Computed values

N_O in trigonal AlSnSbO6 (P-31c) was studied in r2SCAN with HSE06 band edges (remark: further charges may be stable), where its (3+/2+) charge transition level above the VBM equals 0.33 eV, its (3+/2+) charge transition level below the CBM equals 3.23 eV, its (2+/0) charge transition level above the VBM equals 1.22 eV, its (2+/0) charge transition level below the CBM equals 2.35 eV, its (0/-) charge transition level above the VBM equals 3.03 eV and its (0/-) charge transition level below the CBM equals 0.53 eV.
Within HSE06, V_S in tetragonal SiS2 (I-42d) is found to have a (2+/0) charge transition level above the VBM of 1.20 eV, a (2+/0) charge transition level below the CBM of 3.01 eV, a (0/-) charge transition level above the VBM of 3.45 eV, a (0/-) charge transition level below the CBM of 0.75 eV, a (-/2-) charge transition level above the VBM of 3.68 eV and a (-/2-) charge transition level below the CBM of 0.52 eV.
Within r2SCAN+rVV10 with HSE06 band edges, N on Te's site in InTe (R3m) (site 3a at 0 0 0.28) is found to have a (0/-) charge transition level above the VBM of 0.07 eV and a (0/-) charge transition level below the CBM of 0.95 eV.
Cu vacancy in CuAl3P2Se2 (P-4m2) was studied in r2SCAN with HSE06 band edges, where its (0/-) charge transition level above the VBM equals 0.18 eV and its (0/-) charge transition level below the CBM equals 1.73 eV.
Within HSE06, V_Be in cubic Zn3BeSe4 (P-43m) (remark: further charges may be stable) is found to have a (-/2-) charge transition level above the VBM of 0.75 eV and a (-/2-) charge transition level below the CBM of 2.24 eV.
Li on Mg's site next to a vacancy of O in MgO (Fm-3m) was studied in PBE0, where its (+/0) charge transition level above the VBM equals 3.61 eV and its (0/-) charge transition level above the VBM equals 4.83 eV.
Within HSE06, the (Sr_Hf + Ti_Hf) complex in HfZrO4 (Pc) (ordered alloy) (remark: the host may rearrange around Sr_Hf–Ti_Hf(+1); a lower state of Sr_Hf–Ti_Hf(+1) may be missing; the host may rearrange around Sr_Hf–Ti_Hf(0)) is found to have a (+/0) charge transition level above the VBM of 0.67 eV and a (+/0) charge transition level below the CBM of 4.91 eV.
Within HSE06, N_O in double perovskite Sr2NdTaO6 (reduced coordinates (0.37, 0.27, 0.56), position 4e) (remark: 4f levels left out) is found to have a (3+/2+) charge transition level above the VBM of 1.30 eV, a (3+/2+) charge transition level below the CBM of 3.97 eV, a (0/-) charge transition level above the VBM of 2.10 eV and a (0/-) charge transition level below the CBM of 3.17 eV.